DFT results

According to DFT-r2SCAN, GePtSr [P2_13, no. 198] has a quadrupole coupling size (Ge) of 44.7 MHz and a highest NQR line (Ge) of 7.46 MHz.

At the PBEsol+DMFT level, Co2GaZn [Fm-3m, no. 225] shows a largest lasting moment of a d shell in the paramagnet of 0.168 μB, a largest instantaneous moment of a d shell of 1.363 μB and a mass enhancement of the quasiparticles of 1.516.

At the r²SCAN+rVV10 level, Cl6CsLiPu [P-31c, no. 163] shows a volume of 33 Å³/atom.

According to DFT-r2SCAN, cubic O3Y2 has an energy of formation of -3.9 eV/atom. Measurements on it find a formation enthalpy of -1905.3 kJ/mol, or -3.9494 eV/atom (298 K).

At the DFT-r2SCAN level, Al7O23P5 [P1, no. 1] shows a static permittivity of 4.

At the DFT-r2SCAN level, Sc3Ti [P63/mmc] shows an electrons per atom (filled shells, Sc 3d) of 1.9, a band centre from the Fermi level (filled shells, Sc 3d) of -0.88 eV, an electrons per atom (filled shells, Ti 3d) of 2.9 and a band centre from the Fermi level (filled shells, Ti 3d) of -0.82 eV.

At the DFT-r2SCAN level, Al12Bi2O27Sr6 [R3, no. 146] shows a hole mass (along c) of 3.6 m_e.

According to HSE06+SOC, Al0.6875Ga0.3125As0.5P0.5/In0.125Al0.875As on GaAs(001) has an electron barrier from the first layer into the second of 0.105 eV, a hole barrier from the first layer into the second of -0.124 eV, a calculated first layer's gap of 1.887 eV and a calculated second layer's gap of 1.869 eV.

At the DFT-PBEsol level, CdH6IrLi [F-43m, no. 216] shows a bulk modulus of 69 GPa.

According to DFT-HSE06, GaH4InP4Zn [I-4, no. 82] has an energy of formation of -0.2 eV/atom.

According to DFT-HSE06, CdMg3S4 [P-43m, no. 215] has a calculated band gap of 3.8 eV.

According to DFT-r2SCAN, CoNbNi4 [F-43m, no. 216] has an elastic constant (C11) of 354 GPa, an elastic constant (C12) of 158 GPa and an elastic constant (C44) of 134 GPa.

According to r²SCAN with HSE06's shift, amorphous Si62Al18P13Mg7 oxide (remark: a learned potential made the glass) has a calculated Tauc gap of 7.075 eV and a refractive index at 633 nm of 1.486.

At the an optimally tuned hybrid (PBE-based) level, Cu2SiSe3 [Cc] shows a tuned share of exact exchange at short range of 27.2 % and a spread of the Wannier function that it's tuned on of 3.28 Å².

At the DFT-r2SCAN level, CuFeMnRuTi2 [P4/nmm, no. 129] shows a volume of 14 Å³/atom.

At the rev-vdW-DF2 level, BiInS [C2/m, no. 12] shows a net moment of 0.0 μB/atom.

According to DFT-PBEsol, ZnSiSb2 [I-42d] (+0.5% biaxial strain in the (100) plane) has a lowest optical phonon at the zone centre (negative if imaginary) of 53.20 cm⁻¹.

At the r²SCAN shifted to the HSE06 gap+SOC level, I2SeTe [Cm, no. 8] shows a calculated onset above band gap of 0.39 eV, an onset of direct absorption at 10 per μm of 1.56 eV, a direct absorption at 589 nm of 33 per μm and an efficiency of an ideal solar cell 0.5 μm thick by direct absorption of 12.1 %.

According to DFT-r2SCAN, AuBaF4 [I4/mcm, no. 140] has an electron mass (in the ab plane) of 25 m_e.

According to DFT-r2SCAN, GaGdO3 [Cmcm, no. 63] (remark: doubtful) has a mean electron mass of 0.86 m_e.

At the DFT-r2SCAN level, Ba2PPd6Si [R-3m, no. 166] shows a field gradient Vzz (P) of 0.99 ×10²¹ V/m² and a field gradient's asymmetry (P) of 0.00.

According to r²SCAN+rVV10, a-Zn0.48Hf0.26Sn0.16Ga0.1O1.47 (remark: a learned potential made the glass) has a density of 6.964 g/cm³, a Young's modulus of 114.693 GPa, a mean coordination of the cations of 5.079, a mean bond length of 2.032 Å and a formation energy of -2.315 eV/atom.

At the r²SCAN+U level, MoO5S [P-1, no. 2] shows an elastic constant (C45) of -39.9 GPa, an elastic constant (C46) of 26.1 GPa and an elastic constant (C56) of -22.8 GPa.

At the r²SCAN+rVV10 level, 1L-MoO3/1L-HfNBr (remark: unreliable, as it has next to no gap) shows a binding energy of 9.76 meV/Å² and a spacing of 3.05 Å.